DFT results

ZrRb2Sb2 [Ibam, no. 72]; r²SCAN; conventional cell volume 880.0 Å³; number of atoms in the cell 20; volume per atom 44.00 Å³
Bi4TaGaCd2 [Pmm2, no. 25]; PET-OMat-S (machine-learned potential); conventional cell volume (Z = 1) 294.2 Å³